DFT results

CuSe$_{4}$Zr$_{2}$ (#227) by r2SCAN => Cu 3d contribution to N(E$_{F}$) in states per eV per Cu atom 0.058, Zr 4d contribution to N(E$_{F}$) in states per eV per Zr atom 1.27, Se 4p contribution to N(E$_{F}$) in states per eV per Se atom 0.10
Ga$_{2}$Ti$_{2}$Zr (#127) by r2SCAN => Zr 4d contribution to N(E$_{F}$) in states per eV per Zr atom 0.89, Ti 3d contribution to N(E$_{F}$) in states per eV per Ti atom 1.12, Ga 4s contribution to N(E$_{F}$) in states per eV per Ga atom 0.008, Ga 4p contribution to N(E$_{F}$) in states per eV per Ga atom 0.19
lanthanum monosulphide (LaS) (#194) by r²SCAN+rVV10 => La 5d contribution to N(E$_{F}$) in states per eV per La atom 0.25, La 4f contribution to N(E$_{F}$) in states per eV per La atom 0.072, S 3p contribution to N(E$_{F}$) in states per eV per S atom 0.026
As$_{5}$FY$_{6}$ (#12) by r2SCAN => Y 4d contribution to N(E$_{F}$) in states per eV per Y atom 0.50, As 4s contribution to N(E$_{F}$) in states per eV per As atom 0.002, As 4p contribution to N(E$_{F}$) in states per eV per As atom 0.062, F 2p contribution to N(E$_{F}$) in states per eV per F atom 0.036
RhSn$_{2}$ (#64) by r2SCAN => Rh 4d contribution to N(E$_{F}$) in states per eV per Rh atom 0.33, Sn 5s contribution to N(E$_{F}$) in states per eV per Sn atom 0.052, Sn 5p contribution to N(E$_{F}$) in states per eV per Sn atom 0.20
Sr3Sc2HfAs6 (C2/m) by r²SCAN+rVV10 => Sr 4d contribution to N(E$_{F}$) in states per eV per Sr atom 0.21, Sc 3d contribution to N(E$_{F}$) in states per eV per Sc atom 0.17, Hf 5d contribution to N(E$_{F}$) in states per eV per Hf atom 0.15, As 4s contribution to N(E$_{F}$) in states per eV per As atom 0.006, As 4p contribution to N(E$_{F}$) in states per eV per As atom 0.59
Rb2ScSe3 (Cmcm) by r²SCAN+rVV10 => Sc 3d contribution to N(E$_{F}$) in states per eV per Sc atom 0.076, Se 4p contribution to N(E$_{F}$) in states per eV per Se atom 0.13
V6Zn (R-3) by r2SCAN => V 3d contribution to N(E$_{F}$) in states per eV per V atom 1.03, Zn 3d contribution to N(E$_{F}$) in states per eV per Zn atom 0.025
Ge$_{2}$NiRu (#26) by r2SCAN => Ni 3d contribution to N(E$_{F}$) in states per eV per Ni atom 0.15, Ru 4d contribution to N(E$_{F}$) in states per eV per Ru atom 0.20, Ge 4s contribution to N(E$_{F}$) in states per eV per Ge atom 0.011, Ge 4p contribution to N(E$_{F}$) in states per eV per Ge atom 0.078
NbTa$_{3}$W (#12) by r2SCAN => Ta 5d contribution to N(E$_{F}$) in states per eV per Ta atom 0.89, Nb 4d contribution to N(E$_{F}$) in states per eV per Nb atom 1.15, W 5d contribution to N(E$_{F}$) in states per eV per W atom 0.72
Fe2CoPtN (P4/mmm) by r2SCAN => Fe 3d contribution to N(E$_{F}$) in states per eV per Fe atom 0.74, Co 3d contribution to N(E$_{F}$) in states per eV per Co atom 0.67, Pt 5d contribution to N(E$_{F}$) in states per eV per Pt atom 0.22, N 2p contribution to N(E$_{F}$) in states per eV per N atom 0.16
Zr6NbRh5 (Immm) by r2SCAN => Zr 4d contribution to N(E$_{F}$) in states per eV per Zr atom 0.67, Nb 4d contribution to N(E$_{F}$) in states per eV per Nb atom 0.60, Rh 4d contribution to N(E$_{F}$) in states per eV per Rh atom 0.64
AlAu$_{2}$Ga$_{2}$ (#194) by r2SCAN => Au 5d contribution to N(E$_{F}$) in states per eV per Au atom 0.069, Ga 4s contribution to N(E$_{F}$) in states per eV per Ga atom 0.066, Ga 4p contribution to N(E$_{F}$) in states per eV per Ga atom 0.28, Al 3p contribution to N(E$_{F}$) in states per eV per Al atom 0.26
Ti4AuZn5 (C2/m) by r2SCAN => Ti 3d contribution to N(E$_{F}$) in states per eV per Ti atom 1.09, Au 5d contribution to N(E$_{F}$) in states per eV per Au atom 0.14, Zn 3d contribution to N(E$_{F}$) in states per eV per Zn atom 0.016
FeO$_{6}$Ru$_{2}$ (#136) by r²SCAN+U => Fe 3d contribution to N(E$_{F}$) in states per eV per Fe atom 0.087, Ru 4d contribution to N(E$_{F}$) in states per eV per Ru atom 0.54, O 2p contribution to N(E$_{F}$) in states per eV per O atom 0.095
MnO$_{6}$Pb$_{2}$Re (#12) by r²SCAN+U => Pb 6s contribution to N(E$_{F}$) in states per eV per Pb atom 0.011, Pb 6p contribution to N(E$_{F}$) in states per eV per Pb atom 0.12, Mn 3d contribution to N(E$_{F}$) in states per eV per Mn atom 0.050, Re 5d contribution to N(E$_{F}$) in states per eV per Re atom 1.32, O 2p contribution to N(E$_{F}$) in states per eV per O atom 0.13
Au$_{4}$Mn$_{2}$Pt (#12) by r2SCAN => Mn 3d contribution to N(E$_{F}$) in states per eV per Mn atom 0.24, Pt 5d contribution to N(E$_{F}$) in states per eV per Pt atom 0.25, Au 5d contribution to N(E$_{F}$) in states per eV per Au atom 0.065
AlCa$_{2}$Ir$_{2}$Zn$_{3}$ (#8) by r2SCAN => Ca 3d contribution to N(E$_{F}$) in states per eV per Ca atom 0.35, Ir 5d contribution to N(E$_{F}$) in states per eV per Ir atom 0.43, Zn 3d contribution to N(E$_{F}$) in states per eV per Zn atom 0.011, Al 3p contribution to N(E$_{F}$) in states per eV per Al atom 0.56
AlCu$_{6}$Pd$_{12}$ (#148) by r2SCAN => Pd 4d contribution to N(E$_{F}$) in states per eV per Pd atom 0.79, Cu 3d contribution to N(E$_{F}$) in states per eV per Cu atom 0.18, Al 3p contribution to N(E$_{F}$) in states per eV per Al atom 0.17
GdIrSi3 (I4mm) by r2SCAN => Gd 5d contribution to N(E$_{F}$) in states per eV per Gd atom 0.23, Gd 4f contribution to N(E$_{F}$) in states per eV per Gd atom 0.074, Ir 5d contribution to N(E$_{F}$) in states per eV per Ir atom 0.23, Si 3p contribution to N(E$_{F}$) in states per eV per Si atom 0.19
CaPdZn (#62) by r2SCAN => Ca 3d contribution to N(E$_{F}$) in states per eV per Ca atom 0.31, Pd 4d contribution to N(E$_{F}$) in states per eV per Pd atom 0.11, Zn 3d contribution to N(E$_{F}$) in states per eV per Zn atom 0.005
CuGa$_{2}$ (#140) by r2SCAN => Cu 3d contribution to N(E$_{F}$) in states per eV per Cu atom 0.11, Ga 4s contribution to N(E$_{F}$) in states per eV per Ga atom 0.091, Ga 4p contribution to N(E$_{F}$) in states per eV per Ga atom 0.32
SrNiGa6 (P4/mmm) by r2SCAN => Sr 4d contribution to N(E$_{F}$) in states per eV per Sr atom 0.24, Ni 3d contribution to N(E$_{F}$) in states per eV per Ni atom 0.24, Ga 4s contribution to N(E$_{F}$) in states per eV per Ga atom 0.036, Ga 4p contribution to N(E$_{F}$) in states per eV per Ga atom 0.20
MnPd9Cu2 (P4/mmm) by r2SCAN => Mn 3d contribution to N(E$_{F}$) in states per eV per Mn atom 0.12, Pd 4d contribution to N(E$_{F}$) in states per eV per Pd atom 0.95, Cu 3d contribution to N(E$_{F}$) in states per eV per Cu atom 0.15